First-principles data

Sc2Ba3O6 (space group I4/mmm, #139); DFT (PBEsol); unit cell volume (22 atoms) 359.4 Å³
YBaNO (space group P4/mmm, #123); MACE-MPA-0 (machine-learned potential); unit cell volume 73.78 Å³; number of atoms in the cell 4; volume per atom 18.45 Å³
AgPd3Ba2 (space group R-3m, #166); r2SCAN meta-GGA; unit cell volume (hexagonal axes) 403.2 Å³; number of atoms in the cell 18
K3Na3Sb2O8 (space group P2); DFT (PBEsol); unit cell volume 237.0 Å³; number of formula units Z 1
KRb2CsI4 (space group Cmmm, #65); r2SCAN meta-GGA; unit cell volume (16 atoms) 816.6 Å³
Li2RbCsS2 (space group P4mm, #99); vdW-DF2; unit cell volume 158.1 Å³; number of atoms in the cell 6; volume per atom 26.35 Å³
AlNi (space group C2/m, #12); EAM (force field); unit cell volume 147.0 Å³; number of atoms in the cell 12
Cd2AsCl (space group P3m1, #156); PBE+D3(BJ); unit cell volume (4 atoms) 116.8 Å³; volume per atom 29.19 Å³
LuScC3N6 (space group R3); HSE06 hybrid DFT; unit cell volume (hexagonal axes) 479.1 Å³; number of formula units Z 3; volume per atom 14.52 Å³
Ni4CoSc5 (space group P4/mmm, #123); MACE-MPA-0 (machine-learned potential); unit cell volume (10 atoms) 158.5 Å³; volume per atom 15.85 Å³
Cd3ZnTeSe2S (space group Cm, #8); PET-OMAD-S (machine-learned potential); unit cell volume (16 atoms) 433.8 Å³; volume per atom 27.11 Å³
chalcopyrite InCuTe2; r2SCAN meta-GGA; unit cell volume (16 atoms) 484.3 Å³